DFT results

When orthorhombic ZrMnGe(210) in Pnma, orthorhombic is calculated with r2SCAN (remark: on (210), O next to Zr, H to Mn and Zr), the r²SCAN co-adsorption energy of adjacent H$_{2}$O fragments is -2.02 eV. When cubic Fe$_{3}$Co$_{4}$Ni$_{16}$B$_{6}$(111) in F-43m, cubic is calculated with r2SCAN (remark: on the Ni side of (111), O next to Fe, H to Co, Fe and Ni), the r²SCAN co-adsorption energy of adjacent H$_{2}$O fragments is -0.31 eV. We ran r2SCAN on monoclinic Zr$_{8}$N$_{7}$(221) in C2/m, monoclinic (remark: on (221), next to Zr) and found that its r²SCAN co-adsorption energy of adjacent H$_{2}$O fragments is -2.54 eV.